Computed values

Co2SbAsTe2 (P21) by HSE06 hybrid DFT → density 8.326 g/cm³, mean distance to the nearest neighbour 2.495 Å, lattice constant a 6.094 Å, lattice constant b 6.098 Å, lattice constant c 6.117 Å, β of the conventional cell 90.58 °
La3GdN4 (P1) by r2SCAN shifted to the HSE06 gap → refractive index at 589 nm (at 57° from a) 3.25, refractive index at 589 nm (at 35° from b) 3.51, refractive index at 589 nm (at 23° from c) 3.48
Cr$_5$Ge$_3$ (No. 140), calculated at 600 K by r2SCAN meta-GGA → median free path (heat carriers) 3.4 nm, median speed (heat carriers) 2.3 km/s, median lifetime (heat carriers) 1.4 ps
C14 Laves phase Na$_2$Cs by r2SCAN meta-GGA → volume 58.5 Å³/atom
V$_3$Te (No. 223), (100) facet, terminated by a half-occupied layer of V over V$_2$Te by r2SCAN meta-GGA → surface energy 1.95 J/m2
AgTbAs$_2$ (No. 62), neutral As monovacancy, Wyckoff position 4c at (0.0, 0.25, 0.71), As-rich limit by r2SCAN meta-GGA → formation energy 1.00 eV
stillwellite-type BaBPO$_5$, (21$\bar{3}$0) facet, terminated by O over a half-occupied layer of O, BaP (out of Ba$_2$BP$_2$O$_2$), O (out of 3 O), O (out of BO$_2$), O, a half-occupied layer of O, BaBP (out of Ba$_2$BP$_2$O$_2$), BO$_2$, O, 3 O, O, BO (out of BO$_2$) and BaP, from the bulk band edges by HSE06 hybrid DFT → surface electron affinity 0.32 eV
ZnIn2Ga2 (P4/mbm) by r2SCAN meta-GGA → colour CIELAB (L*) 95, colour CIELAB (a*) 0.00, colour CIELAB (b*) 0.00, colour CIELAB (C*) 0.00
C$_9$H$_{15}$NO (No. 4) by r2SCAN+rVV10 → volume 7.9 Å³/atom
Ga$_5$IrSc$_6$ (No. 65) by r2SCAN meta-GGA → electrons per atom (filled shells, Ga 4p) 2.4, band centre from the Fermi level (filled shells, Ga 4p) -2.86 eV
Tl2Pb3I8 (C2/m) by r2SCAN+rVV10 → calculated band gap 2.65 eV
La3YO (Pm-3m) by r2SCAN+rVV10 → density 6.29 g/cm³, energy above competing phases 56 meV/atom, cohesive energy 5.23 eV/atom, states at Fermi level 0.72 per eV per atom
TlFeTe₂ (P2₁/c) by HSE06 hybrid DFT → largest atomic moment 3.64 μB, magnetisation 0.00 T
GaCuMgLa (No. 216) by r2SCAN meta-GGA → unscreened plasma energy of free electrons 4.93 eV, lowest plasmon 12.39 eV, interband onset 0.31 eV, plasmonic quality −ε1/ε2 at 633 nm 0.38, sunlight absorbed by an opaque piece 41 %, daylight through a 10 nm film 25 %
VAgI$_3$ (No. 148) by r2SCAN+U+rVV10 → field gradient Vzz (I) -15.7 ×10²¹ V/m², field gradient's asymmetry (I) 0.56, quadrupole coupling size (I) 260 MHz, highest NQR line (I) 74.0 MHz
ordered NiRhGe$_{0.5}$Si$_{0.5}$ (No. 99) by r2SCAN meta-GGA → field gradient Vzz (Ni) 1.99 ×10²¹ V/m², field gradient's asymmetry (Ni) 0.51, quadrupole coupling size (Ni) 7.78 MHz, highest NQR line (Ni) 4.06 MHz, field gradient Vzz (Ge) -4.13 ×10²¹ V/m², field gradient's asymmetry (Ge) 0.00
Ca2ZrPt4Ga3 (P-4m2) by r2SCAN meta-GGA → interband ε2 (3 eV) 8.7, interband ε2 (5 eV) 7.3
SnRh$_2$ZnO$_6$ (No. 8) by r2SCAN+rVV10 → calculated band gap 0.08 eV
BaMg$_2$As$_2$O$_8$ (No. 148) by r2SCAN meta-GGA → rms displacement at 298 K (Ba, c) 0.114 Å, rms displacement at 298 K (Ba, perpendicular to c) 0.104 Å, rms displacement at 298 K (Mg, c) 0.096 Å, rms displacement at 298 K (Mg, perpendicular to c) 0.069 Å, rms displacement at 298 K (As, c) 0.078 Å, rms displacement at 298 K (As, perpendicular to c) 0.064 Å
RbBS$_3$ (No. 14), substitutional F impurity at the S site, 4e Wyckoff site, (x, y, z) = (0.06, 0.7, 0.87) by r2SCAN with HSE06 band edges (remark: further charges may be stable) → transition level above valence band (+1/-1) 1.32 eV, transition level below conduction band (+1/-1) 2.15 eV
ZrRhSb (F-43m) by r2SCAN meta-GGA → r2SCAN gap without the coupling 1.30 eV
Ir replacing Ti at the interface between C49-TiSi$_2$(131) and Si(111), at a coverage of 0.65 × 10¹⁴ atoms cm⁻² by r2SCAN meta-GGA (remark: another sort of site lies lower; an idealized interface; this method failed its lab check) → segregation energy (from the interior of C49-TiSi2) -2.53 eV, shift of the electron barrier (doped less clean) -0.05 eV
ScSb$_2$Se$_2$S$_2$Br (No. 12) by SevenNet-l3i5 (machine-learned potential) → bulk modulus 22 GPa
GaNH$_3$F$_3$ (No. 39), (100) facet, terminated by a half-occupied layer of F over H, from the bulk band edges by HSE06 hybrid DFT → surface ionization energy 9.73 eV
Sc$_5$Si$_2$Te (No. 140) by r2SCAN meta-GGA → calculated band gap 0.00 eV
Hf$_2$SrN$_3$ (No. 71) by r2SCAN meta-GGA → magnetic moment 0.00 μB/atom
Pd$_3$Nb$_2$ (No. 71) by DFT (PBEsol) → volume 15.5 Å³/atom
Ge$_3$N$_4$ (No. 215) by r2SCAN meta-GGA → electronic permittivity by r2SCAN 5.27
RuTcSc$_2$ (No. 225) by r2SCAN meta-GGA → volume 16.6 Å³/atom
ordered Mg$_{0.4}$Cd$_{0.2}$Zn$_{0.4}$Se (No. 160), (11$\bar{2}$0) facet, thickness t = 6.2 Å by SevenNet-0 (machine-learned potential) → surface energy 0.39 J/m2
C8H16F4O2Te (P-1) by r2SCAN+rVV10 → electrons per atom (filled shells, C 2p) 2.9, band centre from the valence band top (filled shells, C 2p) -4.19 eV, electrons per atom (filled shells, H 1s) 0.7, band centre from the valence band top (filled shells, H 1s) -4.59 eV, electrons per atom (filled shells, O 2p) 4.4, band centre from the valence band top (filled shells, O 2p) -3.55 eV
β-TeO$_2$ (No. 61) by r2SCAN meta-GGA → density 5.55 g/cm³, energy above competing phases -63 meV/atom, cohesive energy 3.71 eV/atom [measured: density = 5.75 g/cm³ (tellurite, X-ray); TeO2 (P41212): cohesive energy = 3.57 eV per atom (heats of formation)]